- orthorhombic InAsO₄ (No. 63): DFT-PBE unit-cell volume (Z = 4) 330.2 Å³
- monoclinic NiGa₂S₄ (No. 12): rVV10 cell volume V 281.7 Å³, number of formula units Z 2
- tetragonal Al₂NP (No. 115): DFT (LDA) volume of the conventional unit cell (Z = 1) 58.00 Å³
- rhombohedral ZnHgTe₂ (No. 160): DFT-PBE volume of the unit cell (hexagonal axes, 12 atoms) 396.5 Å³, volume per atom 33.04 Å³
- D03 Fe₃Al: DFT-r2SCAN unit cell volume (Z = 4) 193.6 Å³
- orthorhombic Nb₂Ni₂SiGe (No. 74): DFT-PBEsol unit cell volume 328.3 Å³, number of formula units Z 4, volume per atom 13.68 Å³
- orthorhombic Sr₂BiTaO₆ (No. 38): DFT (LDA) volume of the conventional unit cell 319.3 Å³, number of formula units Z 2
- Hf3BeB5 (P-62m): DFT-r2SCAN unit-cell volume 92.52 Å³, number of atoms in the cell 9